Calculated properties

| formula | space group | functional | result |
|---|---|---|---|
| FLi$_2$NaS | P4/mmm | HSE06+D3 | magnetic moment per formula unit 0.00 μB |
| tetragonal double perovskite GaO$_6$SbSr$_2$ | - | DFT (PBE) | net magnetic moment 0.00 μB per formula unit |
| C15 Pt$_2$Y | - | DFT (PBE) | net magnetic moment 0.00 μB per formula unit |
| La2CoSn4 | Amm2 | DFT (r2SCAN) | net magnetic moment 0.00 μB/formula unit |